According to r2SCAN, Sr4Ag3Al [Pmm2] has a cell volume (Z = 1) of 257.8 Å³. According to PBEsol, CuCoAl2 [Fm-3m] has a cell volume (16 atoms) of 193.7 Å³. At the r2SCAN level, V8Cr [I4/mmm] shows a cell volume of 234.3 Å³ and a number of formula units Z of 2. According to PET-MAD-S 1.6 (machine-learned potential), ordered ZrSSe0.25Te0.75 [R3m] has a cell volume (hexagonal axes) of 1003 Å³ and a number of atoms in the cell of 36. According to r2SCAN, Ba2NpHfO6 [C2/m] has a cell volume of 316.2 Å³ and a number of formula units Z of 2. According to r2SCAN+rVV10, KTl3Cl4 [Im-3m] has a cell volume of 432.8 Å³, a number of formula units Z of 2 and a volume per atom of 27.05 Å³. According to r2SCAN, Na2CaSiSe4 [I-42m] has a cell volume of 421.0 Å³ and a number of formula units Z of 2. At the PET-OMat-S (machine-learned potential) level, Cr3N [P-6m2] shows a cell volume (Z = 1) of 40.22 Å³ and a volume per atom of 10.06 Å³. According to r2SCAN+rVV10, GeV2O7 [Cmmm] has a cell volume (20 atoms) of 217.4 Å³. At the r2SCAN level, L12 Pt3Fe [Pm-3m] shows a cell volume (Z = 1) of 58.90 Å³ and a volume per atom of 14.73 Å³. At the BEEF-vdW level, hcp platinum [P6_3/mmc] shows a cell volume (2 atoms) of 32.10 Å³. According to PBEsol, MgCdGe2P4 [I-4] has a cell volume of 352.2 Å³, a number of formula units Z of 2 and a volume per atom of 22.01 Å³. At the r2SCAN level, AgIn3As2Se2 [P-4m2] shows a cell volume of 226.5 Å³ and a number of formula units Z of 1. According to PET-OMat-S+D3(BJ) (machine-learned potential), 1T-HfSe2 [P-3m1] has a cell volume of 72.81 Å³ and a number of formula units Z of 1. According to r2SCAN, MgCuIn3 [P21/c] has a cell volume of 419.2 Å³, a number of atoms in the cell of 20 and a volume per atom of 20.96 Å³. At the PET-OMat-S (machine-learned potential) level, Mn2AlO4 [Imma] shows a cell volume (Z = 4) of 305.4 Å³.